| formula | symmetry | system | method | intragrain lattice thermal conductivity along a for a grain size of 100 nm [W/m·K] | intragranular κ$_{lat}$ along the b axis (grain size 100 nm) [W/m·K] | grain-interior phonon thermal conductivity parallel to c at 100 nm grain size [W/m·K] |
|---|---|---|---|---|---|---|
| rhombohedral In$_4$SnSe$_8$ | R3m, #160 | T = 300 K | r²SCAN+rVV10 | 0.99 | 0.99 | 1.1 |
| tetragonal SrAl$_4$Sb$_2$O$_{12}$ | I4/m, #87 | T = 600 K | r²SCAN | 2.4 | 2.4 | 3.3 |
| monoclinic La$_{13}$Gd$_3$O$_{24}$ | C2, #5 | T = 300 K | r²SCAN | 3.3 | 3.5 | 3.5 |
| rhombohedral cobalt monoxide | R$\bar{3}$m, #166 | T = 600 K | r²SCAN+U | 6.3 | 6.3 | 8.1 |
| monoclinic CuAuS$_4$ | P2/c, #13 | T = 300 K | r²SCAN | 4.1 | 2.0 | 4.2 |
| triclinic Y$_4$Zr$_3$O$_{12}$ | P1, #1 | T = 600 K | r²SCAN | 1.9 | 1.7 | 1.7 |
| orthorhombic terbium manganite | Pnma, #62 | T = 600 K | r²SCAN+U | 2.3 | 3.2 | 2.5 |
| hexagonal Fe$_2$BP$_3$O$_{12}$ | P6$_3$/m, #176 | T = 300 K | r²SCAN+U | 3.3 | 3.3 | 3.6 |